Simulation summary

formula	space group	case	theory	remark	formation energy [eV per atom]	lab value
ordered Hf0.5Zr0.5C	I41/amd	-	AM05	-	-1.0	-
Cl1 Rb1 S3	R3m	-	r2SCAN meta-GGA	doubtful	-0.5	-
Ge1 K3 Li1 O4	C2	-	r2SCAN meta-GGA	-	-1.9	-
H1 S1 Th1	P4/nmm	-	DFT (PBEsol)	-	-1.4	-
Mg5Ni3Si4	Pm	-	DFT-LDA	-	-0.3	-
K2HgO2	I4/mmm	-	HSE06 hybrid DFT	-	-1.0	-
Ba2 Cu4 S10 Zr3	C2/m	-	r2SCAN+rVV10	-	-1.5	-
B4 Co2 Cr1 Mo3	C2	-	r2SCAN meta-GGA	-	-0.4	-
B2 N1 P1	Amm2	-	PBE+D3	-	-0.5	-
MoIr	P-3m1	-	r2SCAN meta-GGA	doubtful: it includes the strain energy of another functional's geometry	0.0	-
Tl2TiF6	P-3m1	-	HSE06 hybrid DFT	-	-2.9	-
SrMg2Br6	P-31m	-	HSE06+D3	-	-1.9	-
Au2 Mn1 Pd5	P4/mmm	-	r2SCAN meta-GGA	-	-0.2	-
B6 Ni1 Sc2	P4/mbm	-	DFT (PBE)	-	-0.6	-
Au1 Li2 P1 S4	P1	-	r2SCAN meta-GGA	-	-0.7	-
CdCl2	-	sheet	PBE+D3(BJ)	-	-1.1	-
K4Fe4O7Cl2	P-3	-	DFT (PBE)	-	-1.5	-
LaCN2	R-3m	-	r2SCAN+rVV10	-	-0.8	-
Ag1 Ru3	P4/mmm	-	DFT (PBE)	-	0.4	-
AgSbS2 (silver antimony sulfide)	C2	-	rev-vdW-DF2	-	-0.2	AgSbS2 (phase not stated): formation enthalpy -103 kJ/mol (298 K, EMF)
As3 B1 Ga2 O12	C2	-	HSE06 hybrid DFT	-	-1.6	-
Ni4 Tb1 Zn1	F-43m	-	r2SCAN meta-GGA	-	-0.4	-
YScCu2Ge2	P-3m1	-	r2SCAN meta-GGA	-	-0.7	-
Be1 Ge1 N2	Pmc21	-	HSE06 hybrid DFT	-	-0.7	-